We ran Stillinger-Weber (force field) on ordered Cd0.2Zn0.8S0.4Te0.6 in R3m, No. 160 (ε_biax = +1.6% in the (10-10) plane) and found that its lowest optical phonon at the zone centre (negative if imaginary) is 38.74 cm⁻¹. We ran PBEsol on AlFrPo2 in C2/c, No. 15 and found that its lowest optical phonon at the zone centre (negative if imaginary) is 19.97 cm⁻¹, its mean electronic relative permittivity is 6.409 and its long-wavelength refractive index (mean over directions) is 2.532. We ran PBEsol on hexagonal LiO in P63/mmc and found that its lowest optical phonon at the zone centre (negative if imaginary) is 129.9 cm⁻¹, its mean lattice thermal conductivity at 300 K is 5.704 W/(m K), its lattice thermal conductivity across the c axis at 300 K is 6.190 W/(m K), its lattice thermal conductivity along the c axis at 300 K is 4.734 W/(m K) and its mean lattice thermal conductivity at 300 K with a single isotope of each element is 5.755 W/(m K). When Hf6NO in R-3, No. 148 is calculated with r2SCAN, the lowest optical phonon at the zone centre (negative if imaginary) is 92.49 cm⁻¹. When ordered Mg0.5Hg0.5Se0.75Te0.25 in R3m, No. 160 (in the unit cell of Cd2Hg2Se3Te) is calculated with r2SCAN, the lowest optical phonon at the zone centre (negative if imaginary) is 19.59 cm⁻¹. When Cu2Pd in C2/m, No. 12 ([100] axis strained uniaxially by -1.2%) is calculated with r2SCAN, the lowest optical phonon at the zone centre (negative if imaginary) is 106.1 cm⁻¹. We ran HSE06 on Al4CoIr2 in R-3m, No. 166 and found that its lowest optical phonon at the zone centre (negative if imaginary) is 74.20 cm⁻¹. We ran PBEsol on NbTa2W2 in I4mm, No. 107 and found that its lowest optical phonon at the zone centre (negative if imaginary) is 80.86 cm⁻¹.